First-principles data

Compound & Symmetry & Method & Result \\
\hline
B27 TiSi & - & CHGNet 0.3.0 (machine-learned potential) & cell volume (8 atoms) 118.4 Å³ \\
CrAlB3 & #8 & GGA-PBEsol & cell volume 89.56 Å³; number of atoms in the cell 10 \\
SnSi2O6 & #5 & GGA-PBEsol & cell volume (Z = 2) 254.7 Å³ \\
FePt2Co & #47 & HSE06 & cell volume (Z = 1) 56.42 Å³ \\
RbK4AuP2 & #166 & HSE03 & cell volume (hexagonal axes, 24 atoms) 747.8 Å³ \\
LiGaTe2 & #140 & PET-OMAD-S (machine-learned potential) & cell volume (16 atoms) 404.0 Å³; volume per atom 25.25 Å³ \\
bcc Sn & Im-3m & MS0 & cell volume 51.45 Å³; number of atoms in the cell 2 \\
cubic Laves phase LaMg2 & - & r²SCAN & cell volume (24 atoms) 679.4 Å³ \\
GaAl(BO3)2 & #148 & r²SCAN+rVV10 & cell volume (hexagonal axes) 245.4 Å³; number of formula units Z 3 \\
Ni4InAl3 & #123 & PET-OMat-S (machine-learned potential) & cell volume 103.2 Å³; number of atoms in the cell 8; volume per atom 12.90 Å³ \\
ZrMoGe4 & F222 & r²SCAN & cell volume (24 atoms) 399.9 Å³; volume per atom 16.66 Å³ \\
Ti4C3N & #166 & GGA-PBEsol & cell volume (hexagonal axes) 233.8 Å³; number of formula units Z 3; volume per atom 9.742 Å³ \\
Mg4IrCu & #97 & vdW-DF-cx & cell volume 216.8 Å³; number of formula units Z 2 \\
TaNbW4Mo2 & P-4m2 & PET-OMat-S (machine-learned potential) & cell volume 131.9 Å³; number of atoms in the cell 8; volume per atom 16.49 Å³ \\
PdV2S6 & C2/m & r²SCAN+D3(BJ) & cell volume (18 atoms) 311.2 Å³ \\
MgGeSb2 & I-42d & GGA-PBEsol & cell volume 497.5 Å³; number of atoms in the cell 16 \\
Hg3Se2Te & #5 & GGA-PBEsol & cell volume 325.1 Å³; number of atoms in the cell 12 \\
ZrS2O8 & C2/m & r²SCAN+rVV10 & cell volume 274.4 Å³; number of formula units Z 2 \\
La2SeF2Cl2 & #166 & HSE06+D3(BJ) & cell volume (hexagonal axes) 456.4 Å³; number of atoms in the cell 21; volume per atom 21.73 Å³ \\
NiPdZn10 & #44 & HSE06 & cell volume (24 atoms) 336.7 Å³; volume per atom 14.03 Å³ \\
NaZnP & #129 & SevenNet-l3i5+D3(BJ) (machine-learned potential) & cell volume (6 atoms) 108.5 Å³ \\
FeB3 & #31 & r²SCAN & cell volume 118.2 Å³; number of atoms in the cell 16 \\
Fr4ZnP2 & #166 & rVV10 & cell volume (hexagonal axes) 934.7 Å³; number of atoms in the cell 21; volume per atom 44.51 Å³ \\
YRu2Ge2 & #139 & r²SCAN & cell volume 176.4 Å³; number of formula units Z 2; volume per atom 17.64 Å³ \\